DFT results

platinum molybdenum oxide (Pt₁₇MoO₃₆) (space group P3̄m1)
functional: optB86b-vdW
remark: the magnetic order is undecided
total spin moment: 2.00 μB/formula unit

Pd₂GaSn intermetallic (space group P6₃/mmc)
functional: r2SCAN meta-GGA
total spin moment: 0.00 μB/formula unit

zinc indium silicide (Zn₃InSi) (space group Pm)
functional: r2SCAN meta-GGA
total spin moment: 0.00 μB/formula unit

hafnium nickel oxide (Hf₄Ni₂O) (space group Fd3̄m)
functional: r2SCAN meta-GGA
total spin moment: 0.00 μB/formula unit